First-principles data

Calculations on δ-TaN (Fm-3m) with PBE yield a unit cell volume of 86.16 Å³, a number of atoms in the cell of 8 and a volume per atom of 10.77 Å³.

With r2SCAN, we obtain for VO₂ (vanadium(IV) oxide) (P3̄1m) a unit-cell volume of 85.59 Å³ and a number of formula units Z of 3.

With r²SCAN+rVV10, we obtain for Fe3PdPt2 (Cmmm) a unit-cell volume (12 atoms) of 164.0 Å³.

Calculations on CdSnSCl₂ (Cmcm) with r²SCAN+rVV10 yield a unit cell volume (20 atoms) of 492.3 Å³.

With PBEsol, we obtain for Ca₂YAuO₆ (Fm3̄m) a cell volume V of 539.7 Å³ and a number of formula units Z of 4.

Calculations on Au₅ZnGa (Cm) with r2SCAN yield a unit cell volume of 234.9 Å³ and a number of atoms in the cell of 14.

With PET-OMat-S (machine-learned potential), we obtain for LiTaPtHg (F4̄3m) a conventional cell volume of 261.0 Å³ and a number of formula units Z of 4.

With r2SCAN, we obtain for Mn₂CoPt₂Ni₃ (Amm2) a cell volume (16 atoms) of 204.4 Å³.

With LDA, we obtain for ZrMoC₂ (P6̄m2) a volume of the unit cell of 44.02 Å³ and a number of formula units Z of 1.

With PBEsol, we obtain for Hg4ZnS2Se3 (Imm2) a cell volume (20 atoms) of 521.4 Å³.

With LDA, we obtain for Ca₂YTaF₁₂ (C222) a conventional cell volume of 395.4 Å³, a number of formula units Z of 2 and a volume per atom of 12.36 Å³.

With r2SCAN, we obtain for HgS (mercury(II) sulfide) (P6₃mc) a volume of the conventional unit cell of 210.5 Å³ and a number of atoms in the cell of 8.

Calculations on KTiF2Br2 (P4/mmm) with r2SCAN yield a cell volume of 137.5 Å³, a number of formula units Z of 1 and a volume per atom of 22.92 Å³.

With HSE06, we obtain for Ti₅SnIn₂O₂ (I4/mmm) a unit-cell volume of 317.9 Å³ and a number of atoms in the cell of 20.

With MACE-MPA-0 (machine-learned potential), we obtain for Pb2IrO4 (I4/mmm) a unit cell volume (Z = 2) of 203.3 Å³.

With SevenNet-0 (machine-learned potential), we obtain for Ni2InSb (Pmn21) a cell volume (Z = 2) of 132.5 Å³ and a volume per atom of 16.57 Å³.